Computed values

r²SCAN+rVV10 with HSE06 band edges gives Ge on S's site in GeS (P21/m) (remark: further charges may be stable; The perfect crystal gains by a distortion that a defect or a carrier set off in another calculation, so it is probably unstable at 0 K, and these numbers are for the undistorted form) a (0/-) thermodynamic transition level above the valence band edge of 0.16 eV, a (0/-) thermodynamic transition level below the conduction band edge of 0.31 eV, a (-/2-) thermodynamic transition level above the valence band edge of 0.25 eV and a (-/2-) thermodynamic transition level below the conduction band edge of 0.22 eV.

HSE06 gives the point defect V_W in double perovskite Ba2MgWO6 (Fm-3m) a (2-/6-) thermodynamic transition level above the valence band edge of 2.81 eV and a (2-/6-) thermodynamic transition level below the conduction band edge of 1.51 eV.